Computed values

Task: estimate the r2SCAN meta-GGA result for AuRh2Cr (P4/mmm).
Answer: electric field gradient V_zz at Cr -1.42 ×10²¹ V/m², Cr quadrupolar asymmetry parameter η_Q 0.00, abs(C_Q) for Cr 5.17 MHz, highest Cr NQR frequency 2.58 MHz, electric field gradient V_zz at Rh 0.51 ×10²¹ V/m² and Rh quadrupolar asymmetry parameter η_Q 0.00

Task: estimate the r²SCAN+rVV10 result for MgCe2Cs2Se6 (C2/m).
Answer: energy above the hull (EAH) 68 meV/atom, energy of cohesion 4.27 eV per atom and crystallographic density D_x 4.61 g/cm^3

Task: estimate the r²SCAN+rVV10 with HSE06 band edges result for Si on Al's site in ZnAl2Te4 (I-4) (site 2c at 0 0.5 0.25, in the growth that favours it most).
Answer: defect formation energy of the +1 charge state for E_F at the valence band edge -0.42 eV and defect formation energy of the -1 charge state for E_F at the valence band edge 3.08 eV

Q: What does r2SCAN meta-GGA give for BaIn3Ge (I4mm)?
A: The density of states at the Fermi level is 0.23 per eV per atom.

Task: estimate the r²SCAN+U result for Ni2Ba3SeO9 (R3m).
Answer: average volume per atom 13.3 Å^3/atom

Q: What does r²SCAN + SOC give for p-type carriers in Ni3Ti-type Pt3Ti (remark: The undoped crystal's own electrons and holes change the coefficient by 10 μV/K or more up to 10²¹ per cm³ at 300 K, up to 10²¹ at 600 K and up to 10²¹ at 900 K, and the second set's often at heavier doping and lower temperature too. Those values, of which some even have their sign reversed, hang on the overlap, and on giving electrons and holes the same relaxation time. HSE06 gives these bands no gap)?
A: The Seebeck coefficient α for a doping density of 1e+18/cm³ at 900 K is 42 μV K⁻¹, the Seebeck coefficient α for a doping density of 1e+19/cm³ at 900 K is 42 μV K⁻¹, the Seebeck coefficient α for a doping density of 1e+20/cm³ at 900 K is 45 μV K⁻¹ and the Seebeck coefficient α for a doping density of 1e+21/cm³ at 900 K is 72 μV K⁻¹.

Task: estimate the r²SCAN+rVV10 result for Sr3Ge2P4 (P2_1/c).
Answer: E_form -0.96 eV per atom

Q: What does r2SCAN meta-GGA give for HfSc3Ag3S8 (C2/m)?
A: The hole eff. mass (6° from a) is 0.52 m0, the m_h at 6° to the (001) plane normal is 1.0 m0 and the effective hole mass parallel to b is 1.1 m0.

Q: What does r²SCAN+rVV10 give for a neutral Zn vacancy in CdZnTe2 (P-4m2)?
A: The change in total supercell magnetisation on introducing a vacancy is 0.00 Bohr magnetons.

Task: estimate the HSE06 hybrid DFT result for Mn5Sc (F-43m) (remark: not the ground state; doubtful).
Answer: B_0 53 GPa

Q: What does r²SCAN+D3(BJ)-ATM give for ZrHf2S5Se (Cm)?
A: The E_form is -1.83 eV per atom.

Task: estimate the r2SCAN meta-GGA result for YGe2 (P6/mmm).
Answer: E_form -0.53 eV per atom

Q: What does r2SCAN meta-GGA give for Chevrel-phase Mo3MgSe4 (P-1)?
A: The hole mass m_h at 12 degrees from [01−1] is 1.4 m0, the hole mass m_h at 8 degrees from [111] is 2.3 m0 and the hole mass m_h at 23 degrees from [10−1] is 2.8 m0.

Task: estimate the r2SCAN meta-GGA result for USc3S6 (P2_1/m).
Answer: energy above the hull (EAH) 18 meV/atom, energy of cohesion 5.66 eV per atom, crystallographic density D_x 4.56 g/cm^3 and heat of formation with spin-orbit effects included -2.119 eV per atom

Q: What does HSE06+BSE give for GeF4 (I-43m) (at 3 GPa)?
A: The E_b (lowest direct exciton) is 2.827 eV, the photon energy of the first optically allowed exciton resonance is 5.880 eV, the photon energy at which the absorption coefficient reaches 10 μm⁻¹ is 5.662 eV, the optical reflectivity at a wavelength of 589 nm is 3.797 % and the real refractive index (589 nm) is 1.484.

Q: What does r2SCAN meta-GGA give for the 99Ru Mössbauer spectrum of Sc3Ru3Ge2As (P-62m)?
A: The Ru Mössbauer isomer shift with respect to ruthenium metal is -0.44 mm/s, the Ru quadrupole interaction eQV_zz is 0.64 mm/s, the electric field gradient V_zz at Ru is 8.23 ×10²¹ V/m² and the Ru quadrupolar asymmetry parameter η_Q is 0.57.

Task: estimate the r2SCAN meta-GGA result for Y3SbO3 (C2/m) (at 300 K).
Answer: median speed of the phonons responsible for heat conduction along the easiest heat-flow direction 2.0 km/s and median τ of heat-carrying phonons along the κ_max direction 5.2 ps

Q: What does r²SCAN+rVV10 give for Ag3PSe4 (010) grown on Ac2O3 (0001)?
A: The work of separation W_sep is 0.469 J m-2, the shortest interatomic distance across the interface is 2.24 Å and the dipole-induced potential shift at the interface is 0.554 eV.

Task: estimate the r2SCAN meta-GGA result for Ga2Ni4La2Sr (C2/m).
Answer: CIE L* 78, color coordinate a* 0.00, CIE 1976 b* coordinate 2 and C*_ab 2

Task: estimate the r2SCAN meta-GGA result for ordered ZnSe0.5S0.5 (R3m).
Answer: averaged LO-phonon energy E_LO 36 meV

Task: estimate the r2SCAN meta-GGA result for Pt3Ce (Pm-3m).
Answer: second-order elastic constant C11 276 GPa, second-order elastic constant C12 143 GPa and second-order elastic constant C44 71.2 GPa

Q: What does SOGGA11 give for ullmannite-type BiIrTe?
A: The computed VBM–CBM gap is 0.45 eV.

Task: estimate the r²SCAN+U result for FeZnP2O7 (P-1).
Answer: maximum integrated spin magnetization within an atomic sphere 3.36 Bohr magnetons

Task: estimate the r²SCAN+rVV10 result for CuCeRb2Cl8 (P-1).
Answer: average volume per atom 30.2 Å^3/atom